Sm2SnS5 (Pbam, No. 55) by DFT-r2SCAN → molar heat capacity at constant volume at 50 K 48.8 J/(mol K), molar heat capacity at constant volume at 100 K 112.0 J/(mol K), molar heat capacity at constant volume at 200 K 167.2 J/(mol K), molar heat capacity at constant volume at 298 K 184.0 J/(mol K), molar heat capacity at constant volume at 600 K 195.2 J/(mol K), molar heat capacity at constant volume at 1000 K 198.4 J/(mol K)
YBO3 (Cmcm, No. 63) by DFT-r2SCAN → molar heat capacity at constant volume at 50 K 7.0 J/(mol K), molar heat capacity at constant volume at 100 K 26.5 J/(mol K), molar heat capacity at constant volume at 200 K 57.5 J/(mol K), molar heat capacity at constant volume at 298 K 78.0 J/(mol K), molar heat capacity at constant volume at 600 K 107.0 J/(mol K), molar heat capacity at constant volume at 1000 K 117.5 J/(mol K)
KV(HPO3)2 (Cmc21, No. 36) by r²SCAN+U → molar heat capacity at constant volume at 50 K 37 J/(mol K), molar heat capacity at constant volume at 100 K 86 J/(mol K), molar heat capacity at constant volume at 200 K 145 J/(mol K), molar heat capacity at constant volume at 298 K 181 J/(mol K), molar heat capacity at constant volume at 600 K 242 J/(mol K), molar heat capacity at constant volume at 1000 K 271 J/(mol K)
YPd2B2C (I4/mmm, No. 139) by DFT-r2SCAN → molar heat capacity at constant volume at 50 K 28.8 J/(mol K), molar heat capacity at constant volume at 100 K 63.0 J/(mol K), molar heat capacity at constant volume at 200 K 102.6 J/(mol K), molar heat capacity at constant volume at 298 K 119.4 J/(mol K), molar heat capacity at constant volume at 600 K 138.0 J/(mol K), molar heat capacity at constant volume at 1000 K 144.6 J/(mol K)
FeVO4 (Cmcm) by r²SCAN+U → molar heat capacity at constant volume at 50 K 11.4 J/(mol K), molar heat capacity at constant volume at 100 K 41.4 J/(mol K), molar heat capacity at constant volume at 200 K 85.8 J/(mol K), molar heat capacity at constant volume at 298 K 109.2 J/(mol K), molar heat capacity at constant volume at 600 K 135.6 J/(mol K), molar heat capacity at constant volume at 1000 K 144.0 J/(mol K)
Bi4Ir2O11 (P-1) by DFT-r2SCAN → molar heat capacity at constant volume at 50 K 82 J/(mol K), molar heat capacity at constant volume at 100 K 165 J/(mol K), molar heat capacity at constant volume at 200 K 282 J/(mol K), molar heat capacity at constant volume at 298 K 342 J/(mol K), molar heat capacity at constant volume at 600 K 400 J/(mol K), molar heat capacity at constant volume at 1000 K 415 J/(mol K)
Mg6FeO8 (Fm-3m, No. 225) by r²SCAN+U → molar heat capacity at constant volume at 50 K 9 J/(mol K), molar heat capacity at constant volume at 100 K 61 J/(mol K), molar heat capacity at constant volume at 200 K 195 J/(mol K), molar heat capacity at constant volume at 298 K 270 J/(mol K), molar heat capacity at constant volume at 600 K 344 J/(mol K), molar heat capacity at constant volume at 1000 K 363 J/(mol K)
Ca2Cu2HfS5 (C2/m, No. 12) by DFT-r2SCAN → molar heat capacity at constant volume at 50 K 68 J/(mol K), molar heat capacity at constant volume at 100 K 144 J/(mol K), molar heat capacity at constant volume at 200 K 210 J/(mol K), molar heat capacity at constant volume at 298 K 230 J/(mol K), molar heat capacity at constant volume at 600 K 244 J/(mol K), molar heat capacity at constant volume at 1000 K 248 J/(mol K)
Ba6ZnRu2O12 (C2/m, No. 12) by DFT-r2SCAN → molar heat capacity at constant volume at 50 K 105 J/(mol K), molar heat capacity at constant volume at 100 K 235 J/(mol K), molar heat capacity at constant volume at 200 K 380 J/(mol K), molar heat capacity at constant volume at 298 K 443 J/(mol K), molar heat capacity at constant volume at 600 K 500 J/(mol K), molar heat capacity at constant volume at 1000 K 514 J/(mol K)
CsUCl4 (C2/c) by r²SCAN+U → molar heat capacity at constant volume at 50 K 66.6 J/(mol K), molar heat capacity at constant volume at 100 K 112.2 J/(mol K), molar heat capacity at constant volume at 200 K 138.0 J/(mol K), molar heat capacity at constant volume at 298 K 144.0 J/(mol K), molar heat capacity at constant volume at 600 K 148.2 J/(mol K), molar heat capacity at constant volume at 1000 K 149.4 J/(mol K)
Cu2As2Se5 (C2/m, No. 12) by r²SCAN+rVV10 → molar heat capacity at constant volume at 50 K 95.4 J/(mol K), molar heat capacity at constant volume at 100 K 160.2 J/(mol K), molar heat capacity at constant volume at 200 K 203.4 J/(mol K), molar heat capacity at constant volume at 298 K 214.2 J/(mol K), molar heat capacity at constant volume at 600 K 222.3 J/(mol K), molar heat capacity at constant volume at 1000 K 223.2 J/(mol K)
KZn4Sb3O12 (R3, No. 146) by DFT-r2SCAN → molar heat capacity at constant volume at 50 K 62 J/(mol K), molar heat capacity at constant volume at 100 K 162 J/(mol K), molar heat capacity at constant volume at 200 K 302 J/(mol K), molar heat capacity at constant volume at 298 K 380 J/(mol K), molar heat capacity at constant volume at 600 K 462 J/(mol K), molar heat capacity at constant volume at 1000 K 484 J/(mol K)
La3ONSe2 (C2/m) by DFT-r2SCAN → molar heat capacity at constant volume at 50 K 54.6 J/(mol K), molar heat capacity at constant volume at 100 K 105.0 J/(mol K), molar heat capacity at constant volume at 200 K 144.2 J/(mol K), molar heat capacity at constant volume at 298 K 158.9 J/(mol K), molar heat capacity at constant volume at 600 K 170.1 J/(mol K), molar heat capacity at constant volume at 1000 K 172.9 J/(mol K)
Sr2MgBi2 (Cmc21, No. 36) by r²SCAN+rVV10 → molar heat capacity at constant volume at 50 K 66.0 J/(mol K), molar heat capacity at constant volume at 100 K 100.0 J/(mol K), molar heat capacity at constant volume at 200 K 117.0 J/(mol K), molar heat capacity at constant volume at 298 K 121.0 J/(mol K), molar heat capacity at constant volume at 600 K 124.0 J/(mol K), molar heat capacity at constant volume at 1000 K 124.5 J/(mol K)
MgZnMnO4 (Imma, No. 74) by r²SCAN+U → molar heat capacity at constant volume at 50 K 9.8 J/(mol K), molar heat capacity at constant volume at 100 K 37.1 J/(mol K), molar heat capacity at constant volume at 200 K 93.1 J/(mol K), molar heat capacity at constant volume at 298 K 126.0 J/(mol K), molar heat capacity at constant volume at 600 K 159.6 J/(mol K), molar heat capacity at constant volume at 1000 K 168.7 J/(mol K)
Tb4N2Se3 (C2/m) by DFT-r2SCAN → molar heat capacity at constant volume at 50 K 71.1 J/(mol K), molar heat capacity at constant volume at 100 K 135.0 J/(mol K), molar heat capacity at constant volume at 200 K 181.8 J/(mol K), molar heat capacity at constant volume at 298 K 200.7 J/(mol K), molar heat capacity at constant volume at 600 K 217.8 J/(mol K), molar heat capacity at constant volume at 1000 K 222.3 J/(mol K)
Rb2Co3S4 (Ibam, No. 72) by DFT-r2SCAN → molar heat capacity at constant volume at 50 K 74.7 J/(mol K), molar heat capacity at constant volume at 100 K 137.7 J/(mol K), molar heat capacity at constant volume at 200 K 191.7 J/(mol K), molar heat capacity at constant volume at 298 K 207.9 J/(mol K), molar heat capacity at constant volume at 600 K 220.5 J/(mol K), molar heat capacity at constant volume at 1000 K 223.2 J/(mol K)
Ca3SnSe4 (P4/mmm, No. 123) by r²SCAN+rVV10 → molar heat capacity at constant volume at 50 K 75.2 J/(mol K), molar heat capacity at constant volume at 100 K 144.8 J/(mol K), molar heat capacity at constant volume at 200 K 183.2 J/(mol K), molar heat capacity at constant volume at 298 K 192.0 J/(mol K), molar heat capacity at constant volume at 600 K 197.6 J/(mol K), molar heat capacity at constant volume at 1000 K 199.2 J/(mol K)
ScInO3 (P63/mmc, No. 194) by DFT-r2SCAN → molar heat capacity at constant volume at 50 K 13.0 J/(mol K), molar heat capacity at constant volume at 100 K 38.0 J/(mol K), molar heat capacity at constant volume at 200 K 77.5 J/(mol K), molar heat capacity at constant volume at 298 K 97.5 J/(mol K), molar heat capacity at constant volume at 600 K 116.5 J/(mol K), molar heat capacity at constant volume at 1000 K 121.5 J/(mol K)
cubic perovskite CsCdCl3 by r²SCAN+rVV10 → molar heat capacity at constant volume at 50 K 65.0 J/(mol K), molar heat capacity at constant volume at 100 K 98.0 J/(mol K), molar heat capacity at constant volume at 200 K 116.0 J/(mol K), molar heat capacity at constant volume at 298 K 120.5 J/(mol K), molar heat capacity at constant volume at 600 K 123.5 J/(mol K), molar heat capacity at constant volume at 1000 K 124.5 J/(mol K)
KHg(CN)2I (Cmcm, No. 63) by r²SCAN+rVV10 → molar heat capacity at constant volume at 50 K 68.6 J/(mol K), molar heat capacity at constant volume at 100 K 102.2 J/(mol K), molar heat capacity at constant volume at 200 K 134.4 J/(mol K), molar heat capacity at constant volume at 298 K 145.6 J/(mol K), molar heat capacity at constant volume at 600 K 156.8 J/(mol K), molar heat capacity at constant volume at 1000 K 164.5 J/(mol K)
LiH2F3 (Pnma, No. 62) by r²SCAN+rVV10 → molar heat capacity at constant volume at 50 K 13.2 J/(mol K), molar heat capacity at constant volume at 100 K 41.4 J/(mol K), molar heat capacity at constant volume at 200 K 74.4 J/(mol K), molar heat capacity at constant volume at 298 K 91.2 J/(mol K), molar heat capacity at constant volume at 600 K 117.0 J/(mol K), molar heat capacity at constant volume at 1000 K 132.0 J/(mol K)
Nd3SbO7 (Cmcm) by DFT-r2SCAN → molar heat capacity at constant volume at 50 K 42 J/(mol K), molar heat capacity at constant volume at 100 K 99 J/(mol K), molar heat capacity at constant volume at 200 K 179 J/(mol K), molar heat capacity at constant volume at 298 K 219 J/(mol K), molar heat capacity at constant volume at 600 K 257 J/(mol K), molar heat capacity at constant volume at 1000 K 268 J/(mol K)
SrGeOS2 (P212121) by DFT-r2SCAN → molar heat capacity at constant volume at 50 K 32.0 J/(mol K), molar heat capacity at constant volume at 100 K 63.5 J/(mol K), molar heat capacity at constant volume at 200 K 93.0 J/(mol K), molar heat capacity at constant volume at 298 K 106.0 J/(mol K), molar heat capacity at constant volume at 600 K 119.0 J/(mol K), molar heat capacity at constant volume at 1000 K 122.5 J/(mol K)
InRhF6 (C2/m, No. 12) by r²SCAN+rVV10 → molar heat capacity at constant volume at 50 K 35.2 J/(mol K), molar heat capacity at constant volume at 100 K 79.2 J/(mol K), molar heat capacity at constant volume at 200 K 136.0 J/(mol K), molar heat capacity at constant volume at 298 K 163.2 J/(mol K), molar heat capacity at constant volume at 600 K 188.8 J/(mol K), molar heat capacity at constant volume at 1000 K 195.2 J/(mol K)
AgVO3 (R-3, No. 148) by DFT-r2SCAN → molar heat capacity at constant volume at 50 K 22.5 J/(mol K), molar heat capacity at constant volume at 100 K 47.0 J/(mol K), molar heat capacity at constant volume at 200 K 79.0 J/(mol K), molar heat capacity at constant volume at 298 K 96.5 J/(mol K), molar heat capacity at constant volume at 600 K 115.5 J/(mol K), molar heat capacity at constant volume at 1000 K 121.0 J/(mol K)
wurtzite-stannite Cu2CdGeSe4 by DFT-r2SCAN → molar heat capacity at constant volume at 50 K 76.0 J/(mol K), molar heat capacity at constant volume at 100 K 139.2 J/(mol K), molar heat capacity at constant volume at 200 K 180.0 J/(mol K), molar heat capacity at constant volume at 298 K 190.4 J/(mol K), molar heat capacity at constant volume at 600 K 196.8 J/(mol K), molar heat capacity at constant volume at 1000 K 198.4 J/(mol K)
K2NaCo(NO2)6 (Fm-3, No. 202) by r²SCAN+U → molar heat capacity at constant volume at 50 K 99 J/(mol K), molar heat capacity at constant volume at 100 K 211 J/(mol K), molar heat capacity at constant volume at 200 K 315 J/(mol K), molar heat capacity at constant volume at 298 K 367 J/(mol K), molar heat capacity at constant volume at 600 K 462 J/(mol K), molar heat capacity at constant volume at 1000 K 508 J/(mol K)
Ba5Sb3 (P63/mcm, No. 193) by r²SCAN+rVV10 → molar heat capacity at constant volume at 50 K 135.2 J/(mol K), molar heat capacity at constant volume at 100 K 179.2 J/(mol K), molar heat capacity at constant volume at 200 K 193.6 J/(mol K), molar heat capacity at constant volume at 298 K 196.8 J/(mol K), molar heat capacity at constant volume at 600 K 199.2 J/(mol K), molar heat capacity at constant volume at 1000 K 199.2 J/(mol K)
Lu2O2S (P-3m1) by DFT-r2SCAN → molar heat capacity at constant volume at 50 K 21.5 J/(mol K), molar heat capacity at constant volume at 100 K 52.0 J/(mol K), molar heat capacity at constant volume at 200 K 88.5 J/(mol K), molar heat capacity at constant volume at 298 K 104.5 J/(mol K), molar heat capacity at constant volume at 600 K 119.0 J/(mol K), molar heat capacity at constant volume at 1000 K 122.5 J/(mol K)
Na2S2O7 (P-1, No. 2) by DFT-r2SCAN → molar heat capacity at constant volume at 50 K 44 J/(mol K), molar heat capacity at constant volume at 100 K 95 J/(mol K), molar heat capacity at constant volume at 200 K 150 J/(mol K), molar heat capacity at constant volume at 298 K 184 J/(mol K), molar heat capacity at constant volume at 600 K 235 J/(mol K), molar heat capacity at constant volume at 1000 K 257 J/(mol K)
BeZnSi2As4 (I-4, No. 82) by DFT-r2SCAN → molar heat capacity at constant volume at 50 K 38.4 J/(mol K), molar heat capacity at constant volume at 100 K 89.6 J/(mol K), molar heat capacity at constant volume at 200 K 147.2 J/(mol K), molar heat capacity at constant volume at 298 K 171.2 J/(mol K), molar heat capacity at constant volume at 600 K 192.0 J/(mol K), molar heat capacity at constant volume at 1000 K 196.8 J/(mol K)